Within r²SCAN+U, FeNbF<sub>6</sub> (P-1) is found to have a bulk modulus B of 16 GPa. Within DFT-r2SCAN, PtCu5 (Cmmm) is found to have a bulk modulus B of 181 GPa. Within DFT-PBEsol, ZnAlPSe (R3m) is found to have a bulk modulus B of 76 GPa. MgRuCuSn (F-43m) was studied in HSE03, where its bulk modulus B equals 130 GPa. ScMgIrSn (F-43m) was studied in DFT-r2SCAN, where its bulk modulus B equals 128 GPa. CaPd<sub>2</sub>As<sub>2</sub> (I4/mmm) was studied in DFT-r2SCAN, where its bulk modulus B equals 98 GPa. Within rVV10, CoIr4Zn (P4/mmm) is found to have a bulk modulus B of 241 GPa. Within r²SCAN+D4, Sb<sub>2</sub>SeBr (R-3m) is found to have a bulk modulus B of 22 GPa. Nb<sub>2</sub>Mn<sub>2</sub>FeAl (Cmcm) was studied in DFT-r2SCAN, where its bulk modulus B equals 154 GPa. Ba<sub>6</sub>Au<sub>3</sub>Sb<sub>2</sub>As (C2/m) (C2/m-ordered) was studied in PET-OMat-S (machine-learned potential), where its bulk modulus B equals 31 GPa. Within r²SCAN+rVV10, GeSeS (I212121) is found to have a bulk modulus B of 25 GPa. Within r²SCAN+U, BaCaCoF6 (P-31c) is found to have a bulk modulus B of 59 GPa.